DFT results

Compound	Space group	Method	Result
LuN2	Fm-3m, cubic	rMS-RPBEl	unit cell volume (12 atoms) 156.1 Å³
ordered Rb0.5K0.5Ba3	P-6m2, hexagonal	RPBE	unit cell volume (8 atoms) 496.3 Å³; volume per atom 62.04 Å³